First-principles data

At the PBEsol level, CuAu3InSb [R3m] (remark: doubtful: the cell and its end members may not have kept one structure) shows an E_mix (ref. Cu4InSb and Au4InSb, both F-43m) of -21.48 meV per atom.